Task: estimate the PET-OMat-S (machine-learned potential) result for Cd2Hg2Te3S in P1.
Answer: unit cell volume (8 atoms) 271.2 Å³

Task: estimate the PBEsol result for Pb2CdSn2S5 in R-3m, #166.
Answer: volume of the conventional unit cell (hexagonal axes) 707.8 Å³, number of formula units Z 3 and volume per atom 23.59 Å³

Task: estimate the SevenNet-0 (machine-learned potential) result for alpha-PbO2-type GeO2 in Pbcn, #60.
Answer: unit cell volume (12 atoms) 114.2 Å³

Q: What does PET-OMAD-S (machine-learned potential) give for V4As2CN in P-3m1, #164?
A: The cell volume V is 91.74 Å³, the number of atoms in the cell is 8 and the volume per atom is 11.47 Å³.

Task: estimate the r²SCAN+rVV10 result for ordered AlAs0.5Sb0.5 in R3m, #160.
Answer: unit cell volume (hexagonal axes) 311.2 Å³ and number of atoms in the cell 12

Task: estimate the r2SCAN result for Sc8C3O in R-3m, #166.
Answer: unit cell volume (hexagonal axes) 610.9 Å³ and number of formula units Z 3

Q: What does MACE-MPA-0 (machine-learned potential) give for MgSn2O3 in P3m1, #156 (remark: doubtful: it relaxed to a cell whose proportions differ from the given one's by over 8%)?
A: The unit-cell volume (Z = 2) is 238.3 Å³.

Q: What does r²SCAN+rVV10 give for CaGe4O9 in C2, #5?
A: The unit cell volume is 336.0 Å³ and the number of atoms in the cell is 28.